Compound, Space group, Functional, Result
Ga₂AlBN₄, #6, DFT-r2SCAN, volume of the unit cell 77.30 Å³; number of atoms in the cell 8
LuOH, R-3m, GAM, conventional cell volume (hexagonal axes) 224.2 Å³; number of atoms in the cell 18
CrSeCl, #59, DFT-r2SCAN, volume of the conventional unit cell 135.5 Å³; number of atoms in the cell 6
Y3AlInN5, Imm2, DFT-r2SCAN, volume of the unit cell (20 atoms) 263.6 Å³
Mn₂ZrTiO₆, #146, rigid-ion Morse (force field), conventional cell volume (hexagonal axes) 357.9 Å³; number of formula units Z 3; volume per atom 11.93 Å³
PtSiGe, #74, DFT-PBEsol, cell volume V (Z = 8) 407.7 Å³
La₂Ni₄CoSi₃, #115, DFT-r2SCAN, conventional cell volume (Z = 1) 160.3 Å³
Zr2P2TeSe, Imm2, DFT-PBEsol, cell volume 237.5 Å³; number of formula units Z 2; volume per atom 19.79 Å³
MgLaSn, I4/mmm, DFT-PBEsol, unit-cell volume 335.1 Å³; number of atoms in the cell 12; volume per atom 27.92 Å³
Pd₁₀Au₂InBi₃, #47, PET-OMAD-S (machine-learned potential), volume of the unit cell (16 atoms) 271.0 Å³
YTi₂Ga₄, #139, PET-OMAD-S (machine-learned potential), unit cell volume 239.0 Å³; number of formula units Z 2; volume per atom 17.07 Å³
AuAgCuIn, #156, DFT-PBEsol, volume of the conventional unit cell (4 atoms) 67.69 Å³; volume per atom 16.92 Å³
SrPbSn₂O₆, #107, MACE-MPA-0 (machine-learned potential), unit cell volume (Z = 2) 282.3 Å³
SnC, P-6m2, MACE-MPA-0 (machine-learned potential), unit-cell volume 28.00 Å³; number of atoms in the cell 2; volume per atom 14.00 Å³
NiTa₂F₁₂, #2, r2SCAN+U+rVV10, unit cell volume (15 atoms) 193.9 Å³
C2H2CdIN3S, Pbcn, r2SCAN+rVV10, volume of the unit cell (Z = 8) 1302 Å³